Computed values

Crystal	Space group	Functional	Wire-grid polarizer extinction ratio at 365 nm [dB]	Wire-grid transmittance T at λ = 365 nm [%]
alpha-cobalt(II) iodide	-	Meep, on r²SCAN+rVV10 with the gap of HSE06	5.2	86
lithium copper silver antimonide Li₄CuAgSb₂	#51	Meep, on r²SCAN+rVV10	35.7	63
rock-salt manganese mononitride	-	Meep, on r²SCAN	17.8	63
W3N2	R-3m	Meep, on r²SCAN	31.6	64